Calculated properties

- tetragonal CaPt2GeSi (No. 129): hybrid DFT (HSE06) volume of the unit cell 180.5 Å³, number of atoms in the cell 10